Simulation summary

Task: estimate the r²SCAN result for In2Al4P3Sb3 (P3m1) (-3% biaxial strain in the (11-20) plane).
Answer: lowest zone-center optical phonon frequency (negative if imaginary) 24.01 cm⁻¹

Task: estimate the r²SCAN result for orthorhombic Cd2MgS3 (Immm, orthorhombic) (sheared by +4.5% between the [010] and [001] axes).
Answer: lowest zone-center optical phonon frequency (negative if imaginary) 82.34 cm⁻¹, lattice thermal conductivity (κxx + κyy + κzz)/3 at 300 K 2.681 W/mK and average lattice thermal conductivity of the isotopically pure crystal at 300 K 2.692 W/mK

Task: estimate the mBEEF result for CsTlSnCl5Br (Imm2).
Answer: average volume per atom 32.7 A^3/atom

Task: estimate the SCAN result for tetragonal Al2Rh (I4/mmm, tetragonal).
Answer: enthalpy of formation -0.94 eV per atom

Q: What does r²SCAN give for cubic Al7Mg (Fm-3m, cubic) (remark: metallic, and in good metals electrons carry most of the heat)?
A: The K/G is 1.79, the longitudinal wave velocity is 7.40 km/s, the transverse speed of sound is 4.19 km/s, the average elastic wave velocity vm is 4.66 km/s, the θD is 544 K and the κ_min is 1.3 W/mK.

Task: estimate the DD-RSH-CAM result for H in an interstitial position in monoclinic GaAuS2 (Cc, monoclinic).
Answer: (+1/-1) charge transition level above the VBM 1.73 eV and (+1/-1) charge transition level below the CBM 0.87 eV

Task: estimate the r²SCAN+rVV10 result for tetragonal SnIn4Se8(113) surface (P-4, tetragonal).
Answer: surface energy per unit area 0.52 J/m²

Task: estimate the r²SCAN+rVV10 with HSE06 band edges result for MgO(100) grown on BeS(100).
Answer: barrier height for holes going from the film to the substrate -2.15 eV and barrier height for electrons going from the substrate to the film 0.468 eV